crystal; space group; lab value; functional; remark; result
stannite copper cadmium germanium sulfide; -; Cu2CdGeS4 (wurtz-stannite, Pmn21): density = 4.595 g/cm³ (300 K, X-ray); r2SCAN+rVV10; -; "D_calc 4.68 g/cm³; energy relative to competing phases -5 meV atom⁻¹; atomization energy per atom 3.76 eV/atom"
Ag4Li4SeS3; No. 8; -; r²SCAN; -; "D_calc 4.786 g/cm³; avg. NN distance rNN 2.476 Å; lattice parameter a 8.772 Å; lattice parameter b 8.176 Å; c lattice constant 7.533 Å; cell angle beta (conventional cell) 125.4 deg"
KScSe2; No. 160; -; r²SCAN; -; "D_calc 3.502 g/cm³; avg. NN distance rNN 2.825 Å; lattice parameter a 4.000 Å; c lattice constant 24.84 Å; average nearest-neighbor distance at the 4-coordinate K site 3.173 Å"
Ba16PbCo15O48; P-1; -; r2SCAN+U; -; "D_calc 6.18 g/cm³; energy relative to competing phases 23 meV atom⁻¹"
Bi2Te3; C2/m; "Bi2Te3 (R-3m): cohesive energy = 2.34 eV per atom (heats of formation); Bi2Te3 (trigonal, R-3m): density = 7.86 g/cm³"; r2SCAN+rVV10; -; "D_calc 7.64 g/cm³; energy relative to competing phases 68 meV atom⁻¹; atomization energy per atom 2.70 eV/atom"
YVO2(SeO3)2; P21/c; YVO2(SeO3)2 (phase not stated): density = 4.571 g/cm³ (orthorhombic, space group Amb2 setting, X-ray diffraction); r²SCAN; -; "D_calc 3.63 g/cm³; energy relative to competing phases 11 meV atom⁻¹; atomization energy per atom 5.04 eV/atom"
VRb2O3; No. 63; -; r2SCAN+U; -; "D_calc 4.39 g/cm³; energy relative to competing phases 20 meV atom⁻¹"
SnZrMg2; No. 123; -; r²SCAN; -; "D_calc 5.07 g/cm³; energy relative to competing phases 13 meV atom⁻¹; atomization energy per atom 3.40 eV/atom; Fermi-level density of states 0.38 per eV per atom"
Fe3CoGa; R-3m; -; r²SCAN; -; "D_calc 8.32 g/cm³; energy relative to competing phases 38 meV atom⁻¹; atomization energy per atom 4.45 eV/atom; Fermi-level density of states 0.58 per eV per atom"
Nb3Rb2Cl9; No. 12; -; r²SCAN; -; "D_calc 3.28 g/cm³; energy relative to competing phases -36 meV atom⁻¹; atomization energy per atom 4.10 eV/atom"
AlBeON; No. 186; -; r²SCAN; -; "D_calc 3.55 g/cm³; energy relative to competing phases 145 meV atom⁻¹; atomization energy per atom 5.91 eV/atom"
Sn2CuPtNa2; No. 11; -; r²SCAN; -; "D_calc 7.06 g/cm³; energy relative to competing phases 40 meV atom⁻¹; atomization energy per atom 3.36 eV/atom; Fermi-level density of states 0.29 per eV per atom"
TaC2H6SeCl5; No. 36; -; r2SCAN+rVV10; -; D_calc 3.05 g/cm³
amorphous Al2O3–B2O3–SiO2 (68.2 mol% Al2O3, 13.6 mol% B2O3, 18.2 mol% SiO2); -; -; r2SCAN+rVV10; a learned potential made the glass; "material density 2.868 g/cm³; Young's modulus of elasticity 124.266 GPa; ⟨CN_cation⟩ 4.258; average bond length 1.745 Å; formation energy -3.072 eV/atom"
IrNbSi; No. 216; -; HSE; -; "D_calc 10.17 g/cm³; avg. NN distance rNN 2.552 Å; lattice parameter a 5.893 Å; average distance d_avg from Ir to the 8 nearest atoms 2.552 Å"
ZnTiLa2As2O2; No. 115; -; r²SCAN; -; D_calc 6.15 g/cm³